K2SiO2(OH)2·5H2O (P21) was studied in r²SCAN+rVV10 shifted to the HSE06 gap, where its refractive index at 589 nm (at 40° from c) equals 1.49, its refractive index at 589 nm (along b) equals 1.49 and its refractive index at 589 nm (at 47° from a) equals 1.50.
Co2Cr3O12 (Pbcn) was studied in r²SCAN+U shifted to the HSE06 gap, where its refractive index at 589 nm (along a) equals 2.43, its refractive index at 589 nm (along b) equals 2.77 and its refractive index at 589 nm (along c) equals 2.61.
Within r²SCAN+rVV10 shifted to the HSE06 gap, K6NbTlAs4 (Pnma) is found to have a refractive index at 589 nm (along a) of 3.65, a refractive index at 589 nm (along b) of 3.14 and a refractive index at 589 nm (along c) of 3.98.
Within r²SCAN+rVV10 shifted to the HSE06 gap, C32H24N6O2 (P-1) is found to have a refractive index at 589 nm (at 41° from b) of 1.56, a refractive index at 589 nm (at 25° from a) of 2.08 and a refractive index at 589 nm (at 22° from c) of 2.16.
FeNbO4 (I-4m2) was studied in r²SCAN+U shifted to the HSE06 gap, where its refractive index at 589 nm (across c) equals 2.37 and its refractive index at 589 nm (along c) equals 2.34.
C8H10N4 (P21/c) was studied in r²SCAN+rVV10 shifted to the HSE06 gap, where its refractive index at 589 nm (along b) equals 1.76, its refractive index at 589 nm (at 40° from a) equals 1.90 and its refractive index at 589 nm (at 50° from c) equals 2.14.
Sr2B2O5 (P21/c) was studied in r²SCAN shifted to the HSE06 gap, where its refractive index at 589 nm (at 34° from a) equals 1.60, its refractive index at 589 nm (at 31° from c) equals 1.67 and its refractive index at 589 nm (along b) equals 1.68.
Within r²SCAN+rVV10 shifted to the HSE06 gap, CdIn6Br8 (R-3) is found to have a refractive index at 589 nm (across c) of 2.50 and a refractive index at 589 nm (along c) of 2.58.
C8H11N3O4Zn (P-1) was studied in r²SCAN+rVV10 shifted to the HSE06 gap, where its refractive index at 589 nm (at 28° from b) equals 1.53, its refractive index at 589 nm (at 49° from a) equals 1.78 and its refractive index at 589 nm (at 33° from c) equals 1.81.
SrCaMg2Cl8 (P2/m) was studied in r²SCAN+rVV10 shifted to the HSE06 gap, where its refractive index at 589 nm (at 40° from c) equals 1.70, its refractive index at 589 nm (at 41° from a) equals 1.71 and its refractive index at 589 nm (along b) equals 1.72.
Within r²SCAN shifted to the HSE06 gap, LaAgNb2O7 (I-4m2) is found to have a refractive index at 589 nm (across c) of 2.12 and a refractive index at 589 nm (along c) of 2.25.
Within r²SCAN shifted to the HSE06 gap, Sr2PtSnO6 (P21/c) is found to have a refractive index at 589 nm (along b) of 2.42, a refractive index at 589 nm (at 62° from a) of 2.43 and a refractive index at 589 nm (at 27° from c) of 2.45.
C12H12N4O3 (P-1) was studied in r²SCAN+rVV10 shifted to the HSE06 gap, where its refractive index at 589 nm (at 31° from a) equals 1.54, its refractive index at 589 nm (at 38° from b) equals 1.99 and its refractive index at 589 nm (at 50° from c) equals 2.39.
Rb2USnSe4 (P2/m) was studied in r²SCAN+rVV10 shifted to the HSE06 gap, where its refractive index at 589 nm (perpendicular to the ab plane) equals 2.48, its refractive index at 589 nm (along b) equals 3.16 and its refractive index at 589 nm (along a) equals 3.19.
BiSnF5 (Cm) was studied in r²SCAN shifted to the HSE06 gap with spin–orbit coupling, where its refractive index at 589 nm (at 10° from a) equals 1.87, its refractive index at 589 nm (nearly perpendicular to the ab plane) equals 1.91 and its refractive index at 589 nm (along b) equals 1.94.
Within r²SCAN shifted to the HSE06 gap, BaSi6ON8 (Imm2) is found to have a refractive index at 589 nm (along a) of 1.97, a refractive index at 589 nm (along b) of 1.98 and a refractive index at 589 nm (along c) of 1.98.
Within r²SCAN+U shifted to the HSE06 gap, CeYAl2O6 (Imm2) is found to have a refractive index at 589 nm (along a) of 1.96, a refractive index at 589 nm (along b) of 1.95 and a refractive index at 589 nm (along c) of 1.99.
Tl2S5 (P212121) was studied in r²SCAN+rVV10 shifted to the HSE06 gap, where its refractive index at 589 nm (along a) equals 3.00, its refractive index at 589 nm (along b) equals 2.86 and its refractive index at 589 nm (along c) equals 2.91.
Within r²SCAN shifted to the HSE06 gap, Li2GdScF8 (I-4) is found to have a refractive index at 589 nm (across c) of 1.51 and a refractive index at 589 nm (along c) of 1.52.
Within r²SCAN shifted to the HSE06 gap, FrGeF5 (Imma) is found to have a refractive index at 589 nm (along a) of 1.46, a refractive index at 589 nm (along b) of 1.45 and a refractive index at 589 nm (along c) of 1.45.
Rb3V2Cl9 (P63/mmc) was studied in r²SCAN+U+rVV10 shifted to the HSE06 gap, where its refractive index at 589 nm (across c) equals 1.82 and its refractive index at 589 nm (along c) equals 1.83.
CaLaV2O6 (Pm) was studied in r²SCAN+U shifted to the HSE06 gap, where its refractive index at 589 nm (at 39° from c) equals 2.88, its refractive index at 589 nm (at 39° from a) equals 1.84 and its refractive index at 589 nm (along b) equals 2.47.
Tl4Dy3TmS8 (R-3m) was studied in r²SCAN+rVV10 shifted to the HSE06 gap, where its refractive index at 589 nm (across c) equals 2.73 and its refractive index at 589 nm (along c) equals 2.83.
As measured, SiO2 (quartz, P3121) has a refractive index of 1.46 (single crystal, at 4300 nm, in the basal plane). As measured, SiO2 (α quartz, P3121) has a refractive index of 1.55 (single crystal, at 589 nm, along c). SiO2 (I-4) was studied in r²SCAN shifted to the HSE06 gap, where its refractive index at 589 nm (across c) equals 1.43 and its refractive index at 589 nm (along c) equals 1.44.
C5H7N3S (P21/c) was studied in r²SCAN+rVV10 shifted to the HSE06 gap, where its refractive index at 589 nm (at 9° from a) equals 1.59, its refractive index at 589 nm (nearly perpendicular to the ab plane) equals 1.86 and its refractive index at 589 nm (along b) equals 2.00.
Hg2NiTeO6 (R-3) was studied in r²SCAN+U shifted to the HSE06 gap, where its refractive index at 589 nm (across c) equals 2.37 and its refractive index at 589 nm (along c) equals 2.25.
Within r²SCAN shifted to the HSE06 gap, PbYCuSe2S (Cmcm) is found to have a refractive index at 589 nm (along a) of 3.42, a refractive index at 589 nm (along b) of 3.30 and a refractive index at 589 nm (along c) of 3.34.
Within r²SCAN+rVV10 shifted to the HSE06 gap, C14H12O4 (P-1) is found to have a refractive index at 589 nm (at 34° from b) of 1.62, a refractive index at 589 nm (at 10° from a) of 1.85 and a refractive index at 589 nm (at 37° from c) of 2.20.
Within r²SCAN+rVV10 shifted to the HSE06 gap, Cs2TeS4 (C2/m) is found to have a refractive index at 589 nm (nearly perpendicular to the bc plane) of 2.16, a refractive index at 589 nm (along b) of 3.02 and a refractive index at 589 nm (at 6° from c) of 3.30.
As measured, Co3(PO4)2·8H2O (C2/m) has a refractive index of 1.631 (at 589 nm, greatest principal value). vivianite-type Co3(PO4)2·8H2O was studied in r²SCAN+U+rVV10 shifted to the HSE06 gap, where its refractive index at 589 nm (at 18° from a) equals 1.63, its refractive index at 589 nm (along b) equals 1.63 and its refractive index at 589 nm (at 33° from c) equals 1.66.
MgPoO3 (Pnma) was studied in r²SCAN shifted to the HSE06 gap with spin–orbit coupling, where its refractive index at 589 nm (along a) equals 2.37, its refractive index at 589 nm (along b) equals 2.51 and its refractive index at 589 nm (along c) equals 2.48.
Within r²SCAN+rVV10 shifted to the HSE06 gap, CsCuAuBr6 (P1) is found to have a refractive index at 589 nm (at 48° from c) of 2.01, a refractive index at 589 nm (at 45° from b) of 2.73 and a refractive index at 589 nm (at 47° from c) of 3.43.